Computed values

GGA-PBEsol gives Au2MgSc (space group Fm-3m) a phonon-limited resistivity at 300 K along the best direction of 12.67 μΩ cm, a ratio of the highest to the lowest resistivity by direction of 1.00, a phonon-limited resistivity at 77 K by Ziman's formula of 2.72 μΩ cm, a rise of the phonon-limited resistivity with temperature at 300 K of 0.345 % per K, a Drude lifetime of the electrons at 300 K of 9.0 fs and a plasma energy in PBEsol of 6.55 eV.